CuInLu in P-62m; r²SCAN; temperature coefficient of resistivity at 300 K: 0.35 % per K; resistivity ρ at T = 77 K: 4.3 μΩ cm; resistivity of a 8 nm nanowire along the most favorable of the three axes at 300 K: 15 μΩ cm; current-weighted electron mean free path at 300 K: 10 nm; Drude relaxation time at 300 K: 13 fs; electronic part of the thermal conductivity at 300 K derived from the electrical resistivity via the W–F law: 34 W/m-K